DFT results

| Compound | Space group | Theory | Result |
|---|---|---|---|
| C24H23NO5S | P1 | r2SCAN+rVV10 | V/N 9.7 Å3/atom |
| Y$_{2}$MnFeGe$_{2}$C | Cm, no. 8 | r2SCAN + spin-orbit coupling | magnetocrystalline anisotropy constant 0.28 MJ/m³; MCA energy 0.10 meV per magnetic atom; magnetic polarization J (spin only) 0.09 T |